CsSc6Te6Se3 in P-31m, No. 162 by r²SCAN+rVV10 => magnetic moment 0.00 μB per formula unit